Calculated properties

According to HSE, zirconium at the vanadium position in VSiSb (space group P4/nmm) (substitution level 1/8) has a substitution energy of 0.0 eV.
According to GGA-PBEsol, HgCdSeTe (space group Pm) (+1.6% [001] uniaxial strain, lateral dimensions fixed) has a min. optical phonon freq. at Γ (imag. as negative) of 22.81 cm-1.